First-principles data

Formula; Space group; Functional; Remark; Total magnetic moment per formula unit [μB]
CdNiO2; Fd-3m; DFT-PBE; other calculations of this phase find no net moment; 2.00
kagome iron germanide; -; DFT-r2SCAN; other calculations of this phase find no net moment; 2.20